Computed values

1. MoW₄S₆Te₄, Br(S) defect (site 2 of 6) in a sheet, 1 out of 18: DFT-LDA (remark: doubtful: it includes the strain energy of another functional's geometry) substitutional energy 1.48 eV
2. orthorhombic Sn₂Sr₃O₇ (Cmcm, orthorhombic), Br(O) defect (site 1 of 4), 1 out of 28: SevenNet-l3i5 (machine-learned potential) substitutional energy 3.52 eV